Computed values

When lanthanum at the calcium position in ilmenite-type CaO₃Sn (in the growth that favours it most) is calculated with r2SCAN with HSE06 band edges, the defect formation energy of the +1 charge state for EF at the valence band edge is -2.59 eV and the defect formation energy of the 0 charge state for EF at the valence band edge is 2.16 eV.

We ran PBEsol+D3 on P substituting for C (site 2 of 2) in 4H-SiC (space group P63mc) (1 in 16) (remark: doubtful) and found that its substitution energy E_sub is 2.52 eV.

We ran r2SCAN+rVV10 with HSE06 band edges on the rhombohedral Ni₃Se₂(101̄1)/monoclinic As₂Se₃(010) interface (remark: this method failed a lab check: a barrier's change between two metals on one substrate) and found that its Schottky barrier to the conduction band is 0.83 eV and its Schottky barrier to the valence band is 1.13 eV.

When the (110) surface of Sr2RuH6 (space group Fm-3m) (8.0 Å film) is calculated with HISS (remark: doubtful: it includes the strain energy of another functional's geometry), the surface energy γ is 0.79 J m⁻².

We ran SCAN on Ag₂C₂O₆Pb (space group P3̄) (on the lattice of CaAg2C2O6) and found that its average electron effective mass is 1.28 m_e.

We ran DFT (r2SCAN) on Y3ZrO (space group Pm-3m) and found that its N(EF) is 0.73 per eV per atom.

When HfTe5 (space group Cmcm) is calculated with r2SCAN+rVV10, the B/G is 1.97, the longitudinal wave speed cL is 2.51 km s⁻¹, the transverse elastic wave velocity vt is 1.38 km s⁻¹, the mean acoustic wave velocity is 1.54 km s⁻¹, the Debye temperature θD is 142 K and the minimum phonon thermal conductivity is 0.28 W m⁻¹ K⁻¹.

When conduction electrons in BiGaMg₂O₆ (space group R3) is calculated with r2SCAN + SOC, the maximum power factor per unit relaxation time (PF/τ) at 300 K is 2.4 ×10¹⁰ W/(m K² s), the maximum power factor per unit relaxation time (PF/τ) at 600 K is 6.5 ×10¹⁰ W/(m K² s) and the maximum power factor per unit relaxation time (PF/τ) at 900 K is 11 ×10¹⁰ W/(m K² s).

When conduction electrons in SnTe₄Zn₂ (space group P4̄2m) is calculated with r2SCAN + SOC (remark: The undoped crystal's own electrons and holes change the coefficient by 10 μV/K or more up to 10¹⁹ per cm³ at 300 K, up to 10¹⁹ at 600 K and up to 10²⁰ at 900 K, and the second set's often at heavier doping and lower temperature too. Those values hang on the gap, and on giving electrons and holes the same relaxation time. r2SCAN usually makes a gap too narrow. HSE06 gives these bands a gap of 0.19 eV), the maximum power factor per unit relaxation time (PF/τ) at 300 K is 3.4 ×10¹⁰ W/(m K² s), the maximum power factor per unit relaxation time (PF/τ) at 600 K is 9.4 ×10¹⁰ W/(m K² s) and the maximum power factor per unit relaxation time (PF/τ) at 900 K is 17 ×10¹⁰ W/(m K² s).

We ran r2SCAN-L on C₂Hf₃N (space group P3̄m1) and found that its average DOS within approximately ±0.2 eV of the Fermi level is 0.155 states/eV per atom.

When Cu₆MnSe₈W (space group P4̄m2) is calculated with DFT (r2SCAN), the stiffness coefficient c11 is 64.7 GPa, the stiffness coefficient c12 is 24.2 GPa, the stiffness coefficient c13 is 21.2 GPa, the stiffness coefficient c33 is 72.9 GPa, the stiffness coefficient c44 is 19.7 GPa and the stiffness coefficient c66 is 20.5 GPa.

We ran DFT (r2SCAN) on Au₃Ba₈Rh (space group C222) and found that its formation energy from the elements is -0.50 eV atom⁻¹.

When SbSnV₆ (space group Pm3̄) is calculated with DFT-LDA, the average DOS within approximately ±0.2 eV of the Fermi level is 1.237 states/eV per atom.

When Cr₂MgO₈Sr (space group P3̄m1) is calculated with DFT (r2SCAN), the Vzz(Sr) is -11.1 ×10²¹ V/m², the Sr quadrupolar asymmetry parameter ηQ is 0.00, the unsigned quadrupole coupling constant (QCC) of Sr is 81.8 MHz, the highest ν_NQR(Sr) is 13.6 MHz, the Vzz(Mg) is -0.65 ×10²¹ V/m² and the Mg quadrupolar asymmetry parameter ηQ is 0.00.

We ran r2SCAN+U+rVV10 on CsNiSbCl6 (space group P312) and found that its formation energy relative to the convex hull is 77 meV atom⁻¹, its crystal density is 3.01 g cm⁻³ and its heat of formation with spin-orbit effects included is -1.268 eV atom⁻¹.

When C8H8N4O2S (space group Cc) is calculated with r2SCAN+rVV10, the shear elastic modulus is 6.5 GPa, the Young's modulus is 16.1 GPa, the Poisson's ratio σ is 0.25, the crystal density is 1.62 g cm⁻³, the inverse volume compressibility is 6.8 GPa and the universal anisotropy index A^U is 4.5.

When Hf₈RuTe₆ (space group Pmmn) is calculated with DFT (r2SCAN), the Te 5p PDOS per atom integrated over occupied states is 4.3 and the occupied Te 5p band center relative to the Fermi level is -3.91 eV.

We ran vdW-DF2 on a (100)-oriented surface of Si₂Ti₂V (space group P4/mbm) (12.9 Å film) and found that its average DOS within approximately ±0.2 eV of the Fermi level is 0.817 states/eV per atom, its spin polarisation near the Fermi level is -3.72 % and its largest local spin magnetic moment μ_spin is 0.755 Bohr magnetons.

We ran r2SCAN+rVV10 and r2SCAN on (H₃O)Al(H₅O₂)F₅·2H₂O (space group Pc) and found that its stiffness coefficient c11 is 71.4 GPa, its stiffness coefficient c12 is 18.5 GPa, its stiffness coefficient c13 is 17.9 GPa, its stiffness coefficient c22 is 81.4 GPa, its stiffness coefficient c23 is 22.1 GPa and its stiffness coefficient c33 is 62.1 GPa.

When Tl3Y2NpS6 (space group C2/m) is calculated with r2SCAN+rVV10, the Vzz(Y) is 1.86 ×10²¹ V/m² and the Y quadrupolar asymmetry parameter ηQ is 0.08.

When ScIr3Ge7 (space group R-3c) is calculated with DFT (r2SCAN), the color coordinate L* is 77, the CIE a* is 2, the colour coordinate b* is 1 and the C*ab is 2.

When Tl2AgGa3Al4S12 (space group P1) is calculated with DFT (r2SCAN), the largest principal value of the r2SCAN BTE lattice thermal conductivity tensor at 300 K is 1.38 W m⁻¹ K⁻¹.

We ran DFT-LDA on phosphorus at the boron position in BPt₆SbSr₂ (space group R3̄m) (1 in 4) and found that its average DOS within approximately ±0.4 eV of the Fermi level is 0.414 states/eV per atom.

We ran r2SCAN+rVV10 on Pmc21 AlGaN2(010) [wurtzite (10-10)] on C2/c ZnSiO3(100) and found that its shortest nearest-neighbor distance across the interface is 1.92 angstrom.

When ordered W₀.₅Mo₀.₅Si₀.₅Ge₁.₅ (space group Amm2) is calculated with PET-OMAD-S (machine-learned potential), the lowest ω_opt(Γ) (< 0 if imaginary) is 149.1 1/cm.

We ran r2SCAN+rVV10 and r2SCAN on ordered Bi₂Te₁.₅Se₁.₅ (space group Cm) (remark: signs depend on the cell's orientation) and found that its piezoelectric charge coefficient d31 is 1.1 pC/N, its piezoelectric charge coefficient d32 is -3.7 pC/N, its piezoelectric charge coefficient d33 is 3.6 pC/N and its piezoelectric charge coefficient d35 is 7.5 pC/N.

We ran hybrid DFT (HSE06) on Zn2SiGeSb4 (space group I-4) and found that its calculated bandgap is 0.74 eV.

When F₁₁NaVZr₂ (space group C2/m) is calculated with hybrid DFT (HSE06), the calculated largest gap near EF is 5.362 eV, the calculated ε(lowest unoccupied) − ε(highest occupied) is 3.004 eV and the largest local spin magnetic moment μ_spin is 2.432 Bohr magnetons.

We ran r2SCAN+rVV10 on I4/mcm Ir3Si(101) on P63/mmc Cd(10-10) and found that its separation work is 2.80 J m⁻², its shortest nearest-neighbor distance across the interface is 2.71 angstrom and its contact potential difference Φ(film) − Φ(substrate) is 1.22 eV.

We ran DFT (r2SCAN) on BBiO₁₂S₃ (space group C2/c) and found that its Vzz(Bi) is -8.84 ×10²¹ V/m², its Bi quadrupolar asymmetry parameter ηQ is 0.78, its unsigned quadrupole coupling constant (QCC) of Bi is 90.2 MHz, its highest ν_NQR(Bi) is 14.3 MHz, its Vzz(B) is 0.41 ×10²¹ V/m² and its B quadrupolar asymmetry parameter ηQ is 0.42.

We ran hybrid DFT (HSE06) on C₁₄H₇Cl₂FN₂O₃ (space group P1̄) and found that its calculated minimum direct energy gap is 3.22 eV and its calculated band gap with SOC is 3.20 eV.

When Ca₂SnZn (space group P2₁/m) is calculated with DFT (r2SCAN), the stiffness coefficient c46 is -0.6 GPa.